{"formula": "Y₂Sc₂CSb₂", "sg": "I4/mmm", "xc": "DFT (r2SCAN)", "magnetisation [T]": 0.091, "spin polarisation at Fermi level [%]": -1}
{"formula": "TlCoCl₃", "sg": "P6₃/mmc", "case": "ferromagnetic alignment", "xc": "PBEsol+SOC", "largest spin moment on one atom [μB]": 2.392, "largest orbital moment on one atom, in size [μB]": 0.219}